First-principles data

| formula | space group | method | E$_{hull}$ [meV per atom] | atomisation energy per atom [eV/atom] | total density of states (TDOS) at E$_F$ [per eV per atom] | bare Sommerfeld coefficient [mJ/(mol K²)] | density [g/cc] |
|---|---|---|---|---|---|---|---|
| monoclinic Sr$_6$ZnIn$_3$ | P2$_1$/m | r2SCAN meta-GGA | 47 | 2.31 | 0.39 | 9.2 | 4.39 |
| tetragonal CuGa$_3$ | P4/mmm | r2SCAN meta-GGA | 140 | 3.04 | 0.29 | 2.76 | 7.32 |